{"compound": "trigonal KNaCaSn", "space_group": "P3̄m1, #164", "method": "HSE06", "calculated E_g (direct) [eV]": 0.26}
{"compound": "tetragonal BaMn₂P₂", "space_group": "I4/mmm, #139", "method": "r²SCAN+rVV10", "ΔE_f [eV per atom]": -1.1}